Calculated properties

face-centered cubic Au by TPSS -> cell volume V (4 atoms) 69.82 Å³